formula & symmetry & theory & k_film(365 nm) & real part of the film's complex refractive index at 365 nm \\
\hline
Rb₃Ag₂F₆ & No. 15 & r2SCAN with the gap of HSE06, with independent particles & 0.01 & 1.61 \\
Zr3Al4C6 & R-3m & r2SCAN, with independent particles & 1.31 & 2.81 \\
YTaIr₂Sb₂ & No. 31 & r2SCAN with the gap of HSE06, with independent particles & 2.52 & 4.15 \\
BaCr₂O₄ & No. 59 & r2SCAN with the gap of HSE06, with independent particles & 0.00 & 2.16 \\